We ran r2SCAN with HSE06 band edges on W on V's site in Ba2VN3 [Cmce] (remark: further charges may be stable) and found that its (+1/0) defect level above the top of the valence band is 2.32 eV.
We ran HSE on Vac_Cu in CaCuFS [P4/nmm, tetragonal] and found that its (0/-1) defect level above the top of the valence band is 0.11 eV and its (0/-1) defect level below the bottom of the conduction band is 2.79 eV.
When the (Y_Al–Be_Al) defect complex in wurtzite AlN [P6₃mc, hexagonal] is calculated with HSE (remark: the host may rearrange around Be_Al–Y_Al(+1)), the (+1/0) defect level above the top of the valence band is 0.32 eV and the (+1/0) defect level below the bottom of the conduction band is 5.28 eV.
When O_Sb in AlGa₂Sb₃ [I-4m2, tetragonal] (crystallographic site 4f, (x, y, z) = (0, 0.5, 0.58)) is calculated with r2SCAN+rVV10 with HSE06 band edges, the (-2/-3) defect level above the top of the valence band is 1.07 eV and the (-2/-3) defect level below the bottom of the conduction band is 0.11 eV.